Calculated properties

According to r2SCAN+U, monoclinic NaMnP2O7 (space group P2_1) has a unit cell volume of 265.1 Å³ and a number of formula units Z of 2.